Calculated properties

r2SCAN+U run on WP3O9 (space group Cc, monoclinic), at 300 K finished: cubic forces at classical thermal displacements percent of harmonic = 13
r2SCAN+rVV10 run on Li2BaI4 (space group I-42d) finished: mean Bader basin volume (Li) = 4.3 Å³, mean Bader basin volume (Ba) = 28.6 Å³, mean Bader basin volume (I) = 55.4 Å³
r2SCAN+U run on BaYFe4O7 (space group P21, monoclinic) finished: mean Bader basin volume (Ba) = 24.2 Å³, mean Bader basin volume (Y) = 12.5 Å³, mean Bader basin volume (Fe) = 10.9 Å³, mean Bader basin volume (O) = 14.4 Å³
r2SCAN run on Pt3Cu2Au (space group P-3m1, trigonal) finished: mean Bader basin volume (Pt) = 16.5 Å³, mean Bader basin volume (Cu) = 10.8 Å³, mean Bader basin volume (Au) = 16.0 Å³
r2SCAN+rVV10 run on Y5Bi4As (space group I4/mmm) finished: interband ε2 (3 eV) = 12, interband ε2 (5 eV) = 9.4
PBEsol run on HfRuGa (space group P-62m, hexagonal), (10-10)-oriented surface, 18.2 Å film finished: work function = 4.35 eV
r2SCAN run on Y3NiZn3 (space group Imm2, orthorhombic) finished: elastic constant (C11) = 79.8 GPa, elastic constant (C12) = 54.9 GPa, elastic constant (C13) = 53.7 GPa, elastic constant (C22) = 112 GPa, elastic constant (C23) = 59.2 GPa, elastic constant (C33) = 107 GPa
vdW-DF2 run on TiPd2 (space group I4/mmm, tetragonal), +1% uniaxial strain along [100] finished: lowest optical phonon at the zone centre (negative if imaginary) = 112.7 cm⁻¹
r2SCAN+rVV10 run on Ba2MgP2 (space group Ibam, orthorhombic), at 300 K finished: lattice thermal conductivity within one 100 nm grain (a) = 1.3 W/(m K), lattice thermal conductivity within one 100 nm grain (b) = 1.1 W/(m K), lattice thermal conductivity within one 100 nm grain (c) = 2.2 W/(m K)
r2SCAN run on Y2Sc2In2O (space group I4/mmm, tetragonal) finished: bulk modulus = 78 GPa
r2SCAN+U run on LiMnVF6 (space group P42nm, tetragonal) finished: vibrational free energy (50 K) = 52 meV/atom, vibrational free energy (100 K) = 50 meV/atom, vibrational free energy (200 K) = 39 meV/atom, vibrational free energy (298 K) = 19 meV/atom, vibrational free energy (600 K) = -81 meV/atom, vibrational free energy (1000 K) = -270 meV/atom
r2SCAN run on LaMg3Zn3 (space group P63/m, hexagonal) finished: volume = 21.6 Å³ per atom
r2SCAN run on NiPd6Zn (space group P4/mmm) finished: nearest neighbours (Ni–Pd) = 2.70 Å, nearest neighbours (Pd–Pd) = 2.70 Å, nearest neighbours (Pd–Zn) = 2.73 Å
r2SCAN run on ZrPd12Sn3 (space group P4/mmm, tetragonal), 119Sn nuclear gamma resonance (NGR) spectrum finished: mean isomer shift against CaSnO3 or SnO2 = 1.71 mm/s
r2SCAN+rVV10 run on Ba8Bi5Se (space group I-4, tetragonal) finished: elastic constant (C16) = -2.2 GPa
PBEsol run on scandium orthoniobate (ScNbO4) (space group C2/m, monoclinic) finished: lowest optical phonon at the zone centre (negative if imaginary) = 82.19 cm⁻¹, mean electronic relative permittivity = 4.664, long-wavelength refractive index (mean over directions) = 2.160
r2SCAN run on NiAs-type platinum monobismuthide (space group P63/mmc, hexagonal), (0001)-oriented surface, Pt termination above Bi finished: work function = 4.67 eV
r2SCAN run on V2W3Mo2 (space group C2/m, monoclinic) finished: resistivity times mean free path along worst axis = 10.4 ×10⁻¹⁶ Ω m²
r2SCAN run on Tm2AgIn (space group P4/mmm, tetragonal) (remark: 4f moments left out) finished: magnetic moment = 0.00 μB per atom
HSE06 run on ZnSi7P2 (space group P-4m2, tetragonal), carriers: electrons finished: electron mass in HSE06, in the lightest direction = 0.40 mₑ, assured density-of-states mass of the electrons in HSE06 = 0.73 mₑ, complexity factor of the electrons in HSE06 = 3.2, assured complexity factor of the electrons in HSE06 = 1.9, least vertical distance from the electrons' band to the next, near its edge, in HSE06 = 0.01 eV, least vertical distance from the electrons' band to the next, near its edge, in HSE06, up to 5 eV = 0.01 eV
r2SCAN run on TiNb4Mo3 (space group Pmmm, orthorhombic) finished: unscreened plasma energy of free electrons = 5.97 eV, least unscreened plasma energy over polarisations = 4.97 eV, lowest plasmon = 10.85 eV, plasmonic quality −ε1/ε2 at 633 nm = 0.16, sunlight absorbed by an opaque piece = 32 %, daylight through a 10 nm film = 18 %
r2SCAN run on Y3GaO (space group Cmcm, orthorhombic) finished: mean Bader charge (Y) = 1.27 e, mean Bader charge (Ga) = -2.25 e, mean Bader charge (O) = -1.57 e
r2SCAN run on CdNpF6 (space group R-3, rhombohedral) finished: magnetisation = 0.25 T
r2SCAN with HSE06 band edges run on AuInS (space group P21/c), Cl on S's site (remark: further charges may be stable) finished: transition level above valence band (+1/0) = 1.37 eV, transition level below conduction band (+1/0) = 0.02 eV
r2SCAN run on Sc6P5Cl (space group C2/m, monoclinic) finished: electrons per atom (filled shells, Sc 3d) = 1.8, band centre from the Fermi level (filled shells, Sc 3d) = -3.19 eV, electrons per atom (filled shells, P 3p) = 4.1, band centre from the Fermi level (filled shells, P 3p) = -3.36 eV, electrons per atom (filled shells, Cl 3p) = 5.4, band centre from the Fermi level (filled shells, Cl 3p) = -7.18 eV
AM05 run on MgCdSe2 (space group P-4m2, tetragonal) finished: elastic constant C33 = 57.58 GPa, elastic constant C44 = 22.52 GPa, Poisson's ratio (Hill average) = 0.350, longitudinal speed of sound in a polycrystal = 3.916 km/s, transverse speed of sound in a polycrystal = 1.882 km/s, elastic Debye temperature = 208.8 K
r2SCAN+U run on SrVF6 (space group P-1, triclinic) finished: elastic constant (C44) = 31.1 GPa, elastic constant (C55) = 32.4 GPa, elastic constant (C66) = 24.8 GPa, elastic constant (C14) = 4.2 GPa, elastic constant (C15) = -2.4 GPa, elastic constant (C16) = -1.5 GPa
r2SCAN+U+rVV10 run on C4H14N2O10S2V (space group P-1, triclinic) finished: effective density of valence states at 300 K = 5.7e+20 per cm³, distance to the next valence band of its spin = 0.00 eV, distance to the valence top of the other spin = 1.33 eV
PET-OMAD-S (machine-learned potential) run on CaLiSb (space group I4/mmm, tetragonal) finished: lowest optical phonon at the zone centre (negative if imaginary) = 62.77 cm⁻¹
HSE06 run on Cu2GeSTe2 (space group Imm2, orthorhombic) finished: elastic Debye temperature = 248.7 K
r2SCAN with HSE06 band edges run on ReSi contact to Si(110), with Ga segregated at the interface (remark: this method failed its lab check) finished: electron barrier = 0.60 eV, hole barrier = 0.52 eV
r2SCAN run on Ni2RhGe (space group Fmmm, orthorhombic) finished: interband ε2 (3 eV) = 14, interband ε2 (5 eV) = 7.5